Calculations on InWO4F (C2/m) with r²SCAN yield a per-atom electron population of the occupied O(2p) states of 4.8, a normalized first moment of the occupied O 2p projected density of states about the VBM of -1.73 eV, a per-atom electron population of the occupied F(2p) states of 5.6 and a normalized first moment of the occupied F 2p projected density of states about the VBM of -2.10 eV.
With r²SCAN, we obtain for HfRh3Ge2 (P63/mmc) a unit cell dimension a of 4.244 angstrom and a c of 11.65 angstrom.
With r²SCAN, we obtain for a neutral vacancy on the In sublattice in InGaN2 (Pmc21) (in the indium-rich limit) a formation energy before geometry optimization of 6.58 eV and a change in total magnetization of 3 μ_B.
With r²SCAN, we obtain for Y5ThN4 (C2/m) an average volume per atom of 18.9 Å³ per atom.
With r2SCAN+rVV10, we obtain for Gd7Ni2Te2 (Imm2) a ΔHf of -0.71 eV/atom.
Calculations on Ta6NiGa2 (P-62m) with r²SCAN yield a ΔHf of -0.26 eV/atom.
Calculations on Li3TiN2 (Ia-3) with r²SCAN yield an average volume per atom of 9.4 Å³ per atom.
With r2SCAN+U, we obtain for the (11-1) surface of NiV2O6 (C2/c) (ending in O over V) a position of filled surface states above the valence band edge of 0.42 eV and a directionally averaged tensile surface stress of -0.3 N/m.